Computed values

Ca4N2ClI in R-3m, +2.4% biaxial strain in the (11-20) plane, other dimensions held / SevenNet-l3i5 (machine-learned potential) / min. optical phonon freq. at Γ (imag. as negative) 44.99 1/cm
WCoNi2Ge2 in P4mm / r2SCAN meta-GGA / calculated energy gap 0.0 eV